DFT results

We ran r²SCAN on orthorhombic HfTaCo₂ (Cmcm) and found that its absolute local spin moment on Ta including SOC is 0.17 Bohr magnetons, its absolute local spin moment on Co including SOC is 1.54 Bohr magnetons and its total spin magnetization with SOC is 2.86 μB per formula unit.

We ran LDA on rhombohedral InFeB₂O₆ (R3̄) (remark: not the ground state) and found that its max. atomic spin moment ms is 4.004 Bohr magnetons.